Computed values

barium yttrium magnesium carbide BaY2Mg2C3 (P4mm); r2SCAN (remark: the magnetic order is undecided); total magnetic moment per formula unit 0.22 Bohr magnetons
LiLu2Ir (Fm-3m); r2SCAN; total magnetic moment per formula unit 0.00 Bohr magnetons
manganese iron silicide MnFeSi (Pnma); r2SCAN (remark: the magnetic order is undecided); total magnetic moment per formula unit 5.05 Bohr magnetons
hafnium zirconium silicide HfZr5Si4 (Amm2); r2SCAN; total magnetic moment per formula unit 0.00 Bohr magnetons
cubic perovskite BaRuO3 (Pm-3m); PBE; total magnetic moment per formula unit 2.11 Bohr magnetons
V5NiSi2 (P-4m2); r2SCAN; total magnetic moment per formula unit 1.07 Bohr magnetons
lanthanum yttrium iridium oxide LaYIrO5 (C2/m); r²SCAN+rVV10 (remark: the magnetic order is undecided); total magnetic moment per formula unit 0.00 Bohr magnetons
InSbS3 (Pnma); HSE06+D3; total magnetic moment per formula unit 0.00 Bohr magnetons
barium ruthenium oxide BaRuO4 (Cc); r2SCAN; total magnetic moment per formula unit 0.00 Bohr magnetons
Pr4Mg5Ge6 (Cmc21); r2SCAN (remark: 4f moments left out); total magnetic moment per formula unit 0.00 Bohr magnetons
AcCu2In intermetallic (Fm-3m); r²SCAN+rVV10; total magnetic moment per formula unit 0.00 Bohr magnetons
mercury indium gallium telluride HgInGaTe4 (P2_12_12_1); r²SCAN+rVV10; total magnetic moment per formula unit 0.00 Bohr magnetons
2H-molybdenum(IV) selenide (P6_3/mmc); r²SCAN+rVV10; total magnetic moment per formula unit 0.00 Bohr magnetons
rubidium actinium zinc telluride Rb2Ac2ZnTe5 (C2/m); r²SCAN+rVV10; total magnetic moment per formula unit 0.00 Bohr magnetons
spinel ZnSc2S4; r2SCAN; total magnetic moment per formula unit 0.00 Bohr magnetons
YMgZn intermetallic (P-62m); r2SCAN; total magnetic moment per formula unit 0.00 Bohr magnetons
LiAg23(PO4)8 (I-4); r²SCANh; total magnetic moment per formula unit 0.00 Bohr magnetons
Mg4CdS5 (I-4m2); r2SCAN; total magnetic moment per formula unit 0.00 Bohr magnetons
Ba3OsON4 (I4/mcm); r2SCAN; total magnetic moment per formula unit 0.00 Bohr magnetons
palladium germanide PdGe2 (Fm-3m); r2SCAN; total magnetic moment per formula unit 0.00 Bohr magnetons
monoclinic lithium metatitanate; r²SCAN+rVV10; total magnetic moment per formula unit 0.00 Bohr magnetons
sillimanite (Al2SiO5) (Pnma); SCAN; total magnetic moment per formula unit 0.00 Bohr magnetons
Mg7Hg8AlO16 (C2/m); r²SCANh; total magnetic moment per formula unit 0.00 Bohr magnetons
Na4FeO4 (P-1); r2SCAN; total magnetic moment per formula unit 0.00 Bohr magnetons